NaNbO3 [R3c] was studied in SevenNet-0 (machine-learned potential), where its unit-cell volume (hexagonal axes, 30 atoms) equals 377.3 Å³ and its volume per atom equals 12.58 Å³. La3SnSb2 [Immm] was studied in r²SCAN+SOC, where its unit-cell volume equals 424.5 Å³, its number of formula units Z equals 2 and its volume per atom equals 35.38 Å³. MgTiCuZn [F-43m] was studied in DFT (LDA), where its unit-cell volume (Z = 4) equals 231.1 Å³ and its volume per atom equals 14.45 Å³. Within optB88-vdW, vanadium aluminum carbide MAX phase [P63/mmc] is found to have a unit-cell volume (Z = 2) of 96.10 Å³. Rb3Bi2Cl6F3 [P-3m1] was studied in r²SCAN+rVV10, where its unit-cell volume equals 378.4 Å³ and its number of formula units Z equals 1. Within DFT-PBEsol, Ru3Co4Ga [P4/mmm] is found to have a unit-cell volume of 93.80 Å³, a number of formula units Z of 1 and a volume per atom of 11.72 Å³. CoBrF2 [C2/m] was studied in r²SCAN+U+rVV10, where its unit-cell volume equals 130.0 Å³ and its number of formula units Z equals 2. Within PET-OMAD-S (machine-learned potential), ordered W0.5Mo0.5Pt [Pmmm] is found to have a unit-cell volume of 59.80 Å³, a number of atoms in the cell of 4 and a volume per atom of 14.95 Å³. Within PET-OMAD-S (machine-learned potential), GeSi5 [C2/m] is found to have a unit-cell volume (24 atoms) of 489.8 Å³. Within DFT-PBE, chalcopyrite silver gallium selenide is found to have a unit-cell volume (16 atoms) of 411.7 Å³ and a volume per atom of 25.73 Å³. Sc2InYN4 [P2/m] was studied in DFT-PBEsol, where its unit-cell volume equals 98.41 Å³ and its number of formula units Z equals 1. Ti5Ta [P-62m] was studied in DFT (r2SCAN), where its unit-cell volume equals 104.9 Å³ and its number of formula units Z equals 1.